DFT results

compound	space group	method	result
lanthanum aluminum nitride (La2AlN3)	No. 15	DFT-r2SCAN	density-of-states mass of conduction electrons 1.8 m_0; N_c at 300 K 6e+19 cm^-3; energy separation to the next conduction band 0.00 eV; effective hole mass 1.3 m_0; valence-band density-of-states effective mass 3.0 m_0; N_v at 300 K 1.3e+20 cm^-3
β-MoSi2	P6222	DFT-r2SCAN	density-of-states mass of conduction electrons 0.89 m_0; N_c at 300 K 2.1e+19 cm^-3; energy separation to the next conduction band 0.60 eV; effective hole mass 0.51 m_0; valence-band density-of-states effective mass 1.0 m_0; N_v at 300 K 2.6e+19 cm^-3
Mg2HfSnO6	R3	DFT-r2SCAN	density-of-states mass of conduction electrons 0.43 m_0; N_c at 300 K 7.2e+18 cm^-3; energy separation to the next conduction band 1.90 eV; effective hole mass 4.6 m_0; valence-band density-of-states effective mass 16 m_0; N_v at 300 K 1.7e+21 cm^-3
strontium praseodymium rhodium oxide (Sr3PrRhO6)	No. 167	DFT-r2SCAN	density-of-states mass of conduction electrons 11 m_0; N_c at 300 K 9.2e+20 cm^-3; energy separation to the next conduction band 0.00 eV; effective hole mass 3.9 m_0; valence-band density-of-states effective mass 7.4 m_0; N_v at 300 K 5.1e+20 cm^-3
lanthanum indium selenide (LaInSe2)	No. 166	r2SCAN+rVV10	density-of-states mass of conduction electrons 2.5 m_0; N_c at 300 K 1e+20 cm^-3; energy separation to the next conduction band 0.34 eV; effective hole mass 0.32 m_0; valence-band density-of-states effective mass 0.32 m_0; N_v at 300 K 4.6e+18 cm^-3
K2TeF6	No. 136	DFT-r2SCAN	density-of-states mass of conduction electrons 12 m_0; N_c at 300 K 1.1e+21 cm^-3; energy separation to the next conduction band 0.00 eV; effective hole mass 12 m_0; valence-band density-of-states effective mass 20 m_0; N_v at 300 K 2.2e+21 cm^-3
cesium thallium cadmium bromide (Cs2TlCd2Br7)	No. 139	r2SCAN+rVV10	density-of-states mass of conduction electrons 0.47 m_0; N_c at 300 K 8.1e+18 cm^-3; energy separation to the next conduction band 1.35 eV; effective hole mass 3.3 m_0; valence-band density-of-states effective mass 7.6 m_0; N_v at 300 K 5.3e+20 cm^-3
potassium silver molybdenum chloride (KAgMoCl6)	No. 163	r2SCAN+U+rVV10	density-of-states mass of conduction electrons 0.79 m_0; N_c at 300 K 1.8e+19 cm^-3; gap to the next-higher conduction band in the same spin channel 0.00 eV; energy separation to the opposite-spin conduction band minimum 1.71 eV; effective hole mass 4.9 m_0; valence-band density-of-states effective mass 3.8 m_0
nitryl tetranitratoaurate	No. 14	r2SCAN+rVV10	density-of-states mass of conduction electrons 16 m_0; N_c at 300 K 1.7e+21 cm^-3; energy separation to the next conduction band 0.00 eV; effective hole mass 27 m_0; valence-band density-of-states effective mass 17 m_0; N_v at 300 K 1.8e+21 cm^-3
Na2CoS2	Ibam	DFT-r2SCAN	density-of-states mass of conduction electrons 14 m_0; N_c at 300 K 1.4e+21 cm^-3; gap to the next-higher conduction band in the same spin channel 0.00 eV; effective hole mass 2.3 m_0; valence-band density-of-states effective mass 4.9 m_0; N_v at 300 K 2.8e+20 cm^-3
Ti2VO2(PO4)2	No. 14	r2SCAN+U	density-of-states mass of conduction electrons 7.3 m_0; N_c at 300 K 5e+20 cm^-3; gap to the next-higher conduction band in the same spin channel 0.03 eV; effective hole mass 41 m_0; valence-band density-of-states effective mass 16 m_0; N_v at 300 K 1.6e+21 cm^-3
Ca3AsP	No. 15	r2SCAN+rVV10	density-of-states mass of conduction electrons 0.36 m_0; N_c at 300 K 5.5e+18 cm^-3; energy separation to the next conduction band 0.31 eV; effective hole mass 1.0 m_0; valence-band density-of-states effective mass 1.0 m_0; N_v at 300 K 2.6e+19 cm^-3
BaBiO2(NO3)	No. 8	DFT-r2SCAN	density-of-states mass of conduction electrons 6.6 m_0; N_c at 300 K 4.2e+20 cm^-3; energy separation to the next conduction band 0.15 eV; effective hole mass 2.6 m_0; valence-band density-of-states effective mass 2.5 m_0; N_v at 300 K 1e+20 cm^-3
SrMgF4	Cmcm	DFT-r2SCAN	density-of-states mass of conduction electrons 0.58 m_0; N_c at 300 K 1.1e+19 cm^-3; energy separation to the next conduction band 2.22 eV; effective hole mass 8.6 m_0; valence-band density-of-states effective mass 17 m_0; N_v at 300 K 1.8e+21 cm^-3
silver chromium zirconium sulfide (AgCrZrS4)	No. 10	DFT-r2SCAN	density-of-states mass of conduction electrons 1.9 m_0; N_c at 300 K 6.3e+19 cm^-3; gap to the next-higher conduction band in the same spin channel 0.00 eV; effective hole mass 0.66 m_0; valence-band density-of-states effective mass 0.84 m_0; N_v at 300 K 1.9e+19 cm^-3
ScAl(BO3)2	No. 148	DFT-r2SCAN	density-of-states mass of conduction electrons 8.4 m_0; N_c at 300 K 6.1e+20 cm^-3; energy separation to the next conduction band 0.10 eV; effective hole mass 2.1 m_0; valence-band density-of-states effective mass 3.9 m_0; N_v at 300 K 1.9e+20 cm^-3
Y2Zr2O7	P21	DFT-r2SCAN	density-of-states mass of conduction electrons 5.4 m_0; N_c at 300 K 3.2e+20 cm^-3; energy separation to the next conduction band 0.00 eV; effective hole mass 27 m_0; valence-band density-of-states effective mass 14 m_0; N_v at 300 K 1.3e+21 cm^-3
ZnVF6	C2/m	r2SCAN+U	density-of-states mass of conduction electrons 21 m_0; N_c at 300 K 2.3e+21 cm^-3; gap to the next-higher conduction band in the same spin channel 0.00 eV; energy separation to the opposite-spin conduction band minimum 0.73 eV; effective hole mass 21 m_0; valence-band density-of-states effective mass 19 m_0
dipotassium hexachlororuthenate	No. 12	r2SCAN+rVV10	density-of-states mass of conduction electrons 13 m_0; N_c at 300 K 1.1e+21 cm^-3; gap to the next-higher conduction band in the same spin channel 0.00 eV; effective hole mass 5.5 m_0; valence-band density-of-states effective mass 7.1 m_0; N_v at 300 K 4.8e+20 cm^-3
strontium platinum arsenide (SrPt4As6)	No. 15	DFT-r2SCAN	density-of-states mass of conduction electrons 0.55 m_0; N_c at 300 K 1e+19 cm^-3; energy separation to the next conduction band 0.78 eV; effective hole mass 0.45 m_0; valence-band density-of-states effective mass 0.93 m_0; N_v at 300 K 2.3e+19 cm^-3
RbNaBeCl4	P21/m	r2SCAN+rVV10	density-of-states mass of conduction electrons 0.42 m_0; N_c at 300 K 6.9e+18 cm^-3; energy separation to the next conduction band 1.45 eV; effective hole mass 3.9 m_0; valence-band density-of-states effective mass 5.9 m_0; N_v at 300 K 3.6e+20 cm^-3
thallium neodymium thulium sulfide (Tl4Nd3TmS8)	No. 166	r2SCAN+rVV10	density-of-states mass of conduction electrons 1.3 m_0; N_c at 300 K 3.6e+19 cm^-3; energy separation to the next conduction band 0.15 eV; effective hole mass 0.36 m_0; valence-band density-of-states effective mass 0.38 m_0; N_v at 300 K 5.8e+18 cm^-3
C26H22Br2N2O2	P-1	r2SCAN+rVV10	density-of-states mass of conduction electrons 6.7 m_0; N_c at 300 K 4.4e+20 cm^-3; energy separation to the next conduction band 0.22 eV; effective hole mass 10 m_0; valence-band density-of-states effective mass 9.3 m_0; N_v at 300 K 7.1e+20 cm^-3
barium metaphosphate	No. 19	DFT-r2SCAN	density-of-states mass of conduction electrons 0.49 m_0; N_c at 300 K 8.7e+18 cm^-3; energy separation to the next conduction band 0.62 eV; effective hole mass 6.5 m_0; valence-band density-of-states effective mass 7.3 m_0; N_v at 300 K 5e+20 cm^-3
lithium strontium gadolinium selenide (LiSrGdSe3)	No. 12	r2SCAN+rVV10	density-of-states mass of conduction electrons 0.47 m_0; N_c at 300 K 8.2e+18 cm^-3; gap to the next-higher conduction band in the same spin channel 0.71 eV; effective hole mass 0.96 m_0; valence-band density-of-states effective mass 2.0 m_0; N_v at 300 K 6.9e+19 cm^-3
thallium manganese chloride (Tl2MnCl6)	No. 225	r2SCAN+U+rVV10	density-of-states mass of conduction electrons 1.1 m_0; N_c at 300 K 3.1e+19 cm^-3; gap to the next-higher conduction band in the same spin channel 0.33 eV; effective hole mass 1.0 m_0; valence-band density-of-states effective mass 2.2 m_0; N_v at 300 K 8.1e+19 cm^-3
tantalum dioxide fluoride	No. 9	DFT-r2SCAN	density-of-states mass of conduction electrons 1.9 m_0; N_c at 300 K 6.4e+19 cm^-3; energy separation to the next conduction band 0.08 eV; effective hole mass 2.0 m_0; valence-band density-of-states effective mass 7.4 m_0; N_v at 300 K 5e+20 cm^-3
cesium silver hafnium telluride (Cs2Ag2HfTe4)	No. 21	r2SCAN+rVV10	density-of-states mass of conduction electrons 0.55 m_0; N_c at 300 K 1e+19 cm^-3; energy separation to the next conduction band 0.62 eV; effective hole mass 0.83 m_0; valence-band density-of-states effective mass 0.89 m_0; N_v at 300 K 2.1e+19 cm^-3
cesium silver copper selenide (CsAgCu2Se2)	No. 12	r2SCAN+rVV10	density-of-states mass of conduction electrons 1.1 m_0; N_c at 300 K 3e+19 cm^-3; energy separation to the next conduction band 0.31 eV; effective hole mass 0.69 m_0; valence-band density-of-states effective mass 0.85 m_0; N_v at 300 K 2e+19 cm^-3
C11H12F6	P-1	r2SCAN+rVV10	density-of-states mass of conduction electrons 12 m_0; N_c at 300 K 1.1e+21 cm^-3; energy separation to the next conduction band 0.05 eV; effective hole mass 16 m_0; valence-band density-of-states effective mass 9.5 m_0; N_v at 300 K 7.4e+20 cm^-3
Sc2Se2S	C2/m	DFT-r2SCAN	density-of-states mass of conduction electrons 1.3 m_0; N_c at 300 K 3.9e+19 cm^-3; energy separation to the next conduction band 0.10 eV; effective hole mass 0.54 m_0; valence-band density-of-states effective mass 0.57 m_0; N_v at 300 K 1.1e+19 cm^-3
sodium yttrium uranium sulfide (Na3Y3US8)	No. 166	DFT-r2SCAN	density-of-states mass of conduction electrons 9.4 m_0; N_c at 300 K 7.2e+20 cm^-3; gap to the next-higher conduction band in the same spin channel 0.14 eV; effective hole mass 23 m_0; valence-band density-of-states effective mass 13 m_0; N_v at 300 K 1.2e+21 cm^-3